Crystal & Symmetry & Method & Result \\
\hline
InS & #12 & PBEsol+D3(BJ) & cell volume V (Z = 4) 200.7 Å³; volume per atom 25.08 Å³ \\
In$_6$P$_3$As$_2$Sb & #115 & PBEsol & cell volume V 331.0 Å³; number of formula units Z 1; volume per atom 27.59 Å³ \\